When La3Ti2TaO11 (lanthanum titanium tantalum oxide) (Pmc2_1, #26) is calculated with r2SCAN shifted to the HSE06 gap, the onset of direct absorption at 1 per μm is 4.61 eV, the computed onset above band gap is 0.20 eV, the onset of direct absorption at 10 per μm is 5.15 eV, the direct absorption at 589 nm is 0.00 per μm and the efficiency of an ideal solar cell 0.5 μm thick by direct absorption is 0.0 %.

We ran r²SCAN on eta-Ti3N2 (R-3m) and found that its electron phonon coupling lambda is 0.33, its three lowest branches share of lambda is 28 %, its superconducting temperature is 0.12 K, its superconducting temperature anisotropic is 0.14 K, its superconducting temperature by McMillan's formula is 0.14 K and its superconducting temperature by Allen and Dynes formula is 0.14 K.

Measurements on CsK2Sb (Fm-3m) find a band gap of 1.0 eV (cubic, AlCu2Mn type, p-type). We ran HSEsol on CsK2Sb (Fm-3m) and found that its computed band gap is 1.49 eV.

When intermetallic TiPdAu4 (C2/m, #12) is calculated with r²SCAN, the interband ε2 (0.5 eV) is 51, the interband ε2 (0.75 eV) is 52, the interband ε2 (1 eV) is 46, the interband ε2 (1.25 eV) is 36, the interband ε2 (1.5 eV) is 28 and the interband ε2 (2 eV) is 27.

When Ag2PdO2 (silver palladium oxide) (Immm, #71) is calculated with HSE, the computed least direct gap is 2.24 eV and the computed band gap with spin-orbit coupling is 1.11 eV.

We ran SOGGA on the (010) facet of Y6AuSe5 (yttrium gold selenide) (C2/m, #12) (18.2 Å film) and found that its work function is 2.85 eV.

We ran r2SCAN+rVV10 on Ba2MgSe3 (barium magnesium selenide) (Pnma, #62) and found that its gap slope with pressure is -43.6 meV/GPa, its computed gap slope with log volume is 1.80 eV, its computed least direct gap slope with log volume is 1.80 eV and its hydrostatic bulk modulus is 41.3 GPa.

We ran r2SCAN+U on Ba2CaNpO6 (P21/c) and found that its energy above hull is 0.0 meV/atom and its density is 6.65 g/cm³.

We ran r2SCAN and r2SCAN+rVV10 on HfW2O8 (hafnium tungsten oxide) (P-3m1, #164) and found that its electronic permittivity is 3.55, its ionic permittivity is 5.52, its refractive index is 1.89, its birefringence is 0.108, its reflectance below the gap is 0.094 and its electronic polarisability is 18.6 Å³ per formula unit.

We ran r2SCAN+rVV10 on Cs2AgAmCl6 (cesium silver americium chloride) (Fm-3m, #225) and found that its nearest neighbours (Ag–Cl) is 2.68 Å, its nearest neighbours (Am–Cl) is 2.69 Å and its nearest neighbours (Cs–Cl) is 3.80 Å.

When Ba5CaTe6 (barium calcium telluride) (C2/m, #12) is calculated with r2SCAN+rVV10, the field gradient Vzz (Ca) is -0.045 ×10²¹ V/m², the field gradient's asymmetry (Ca) is 0.12, the quadrupole coupling size (Ca) is 0.044 MHz and the highest NQR line (Ca) is 0.009 MHz.

When Co on the Mg site (Co_Mg) in ordered Mg0.25Cd0.75Te (P-43m, #215) (in the growth that favours it most) is calculated with r2SCAN+rVV10 with HSE06 band edges, the formation energy with Fermi level in mid gap is 0.49 eV.

We ran r²SCAN on the (113) PrCr2Si2C surface (P4/mmm, #123) and found that its surface energy is 1.58 J/m2.

When CuAlSeS (I212121) is calculated with r2SCANh (remark: without LO-TO splitting), the top optical phonon is 424 cm-1.

We ran r²SCAN on Fe2NiB (iron nickel boride) (Pnma, #62) and found that its nearest neighbours (Ni–B) is 2.00 Å and its nearest neighbours (Fe–B) is 2.10 Å.

When Sc2CoP (scandium cobalt phosphide) (Amm2, #38) is calculated with G₀W₀@r2SCAN, the lifetime of electrons at 2 eV by G0W0 is 4.8 fs, the inelastic mean free path of electrons at 2 eV by G0W0 is 1.1 nm, the inelastic mean free path of electrons at 5 eV by G0W0 is 0.3 nm, the lifetime of holes at 2 eV by G0W0 is 3.3 fs and the inelastic mean free path of holes at 2 eV by G0W0 is 0.4 nm.